DFT results

| crystal | symmetry | system | method | result |
|---|---|---|---|---|
| hexagonal TiMn6Sn6 | P6/mmm | - | r2SCAN | states at the Fermi level per eV per atom of its element (Ti 3d) 1.29; states at the Fermi level per eV per atom of its element (Mn 3d) 1.20; states at the Fermi level per eV per atom of its element (Sn 5s) 0.043; states at the Fermi level per eV per atom of its element (Sn 5p) 0.27 |
| hexagonal SmPO4 | - | 300 K | r2SCAN | frequency below which heat is carried in 100 nm grains (50%) 64 cm-1; frequency below which heat is carried in 100 nm grains (90%) 242 cm-1 |
| rhombohedral Y6MoO12 | R-3 | NSP calculation | r2SCAN | energy of formation -3.56 eV per atom |
| monoclinic ZrVS3Se | Pm | under uniaxial strain of +1.5% in the [010] direction | LDA | density of states within about 0.2 eV of the Fermi level 0.608 states/eV per atom; spin polarisation near the Fermi level 87.84 %; largest spin moment on one atom 1.001 μB |